Crystal  Space group  Functional  Result
Na3Np3GeS8  R-3m  r²SCAN  formation energy relative to the convex hull 70 meV per atom; atomisation energy per atom 4.51 eV atom⁻¹; density 5.03 g/cm3; formation energy per atom including spin-orbit coupling -1.572 eV atom⁻¹
CuF₃  R-3c  r²SCAN  formation energy relative to the convex hull 0.0 meV per atom; atomisation energy per atom 3.30 eV atom⁻¹; density 4.52 g/cm3